First-principles data

* Ti2V2CN3 [Cmmm, No. 65]: PBEsol volume of the unit cell (16 atoms) 143.7 Å³
* titanium mononitride: PBEsol volume of the unit cell 74.24 Å³, number of formula units Z 4
* SmAu2Sn intermetallic [Fm-3m, No. 225]: r²SCAN volume of the unit cell (16 atoms) 353.4 Å³
* Mg2NiCu intermetallic [Fm-3m, No. 225]: HSE06 volume of the unit cell 235.7 Å³, number of atoms in the cell 16
* Zn4TeS3 [P-43m, No. 215]: PET-MAD-S 1.6+D3(BJ) (machine-learned potential) volume of the unit cell 170.6 Å³, number of formula units Z 1
* CaAu8 intermetallic [I4/mmm, No. 139]: r²SCAN volume of the unit cell 330.7 Å³, number of formula units Z 2
* AuBS2 [I-42d, No. 122]: PBEsol volume of the unit cell 249.6 Å³, number of atoms in the cell 16
* 2H-tin(IV) sulfide [P-3m1, No. 164]: LDA volume of the unit cell (3 atoms) 65.55 Å³, volume per atom 21.85 Å³
* PtRuTe4 (platinum ruthenium telluride) [P2/m, No. 10]: r²SCAN volume of the unit cell (Z = 1) 147.5 Å³
* Ti3GeN2 [P63/mmc]: PBEsol volume of the unit cell (Z = 2) 136.5 Å³
* GaAlP2 [Pmc21]: WC volume of the unit cell (8 atoms) 165.2 Å³
* CdZn4Te3Se2 [Cm]: PET-OMat-S (machine-learned potential) volume of the unit cell 568.2 Å³, number of formula units Z 2